Compound  Space group  Case  Method  Result
YbCuW2O8  P2/c  -  r2SCAN meta-GGA  Yb 5d projected DOS at the Fermi level (states/eV per Yb atom) 0.015; Yb 4f projected DOS at the Fermi level (states/eV per Yb atom) 3.89; Cu 3d projected DOS at the Fermi level (states/eV per Cu atom) 1.80; W 5d projected DOS at the Fermi level (states/eV per W atom) 0.11; O 2p projected DOS at the Fermi level (states/eV per O atom) 0.060
In2CrF8  C2/m  -  r²SCAN+U  effective density of states for holes at T = 300 K 3.2e+20 cm^-3; spacing between the uppermost valence band and the next one of like spin 0.96 eV
La5ZnPb3  P6_3/mcm  under biaxial strain of +0.8% in the (0001) plane  r²SCAN+rVV10  atomic volume 32.1 A^3/atom
TlHgPuCl6  P-31c  -  r²SCAN+U  opposite-spin valence band edge below the VBM 0.88 eV; opposite-spin conduction band edge above the CBM 0.11 eV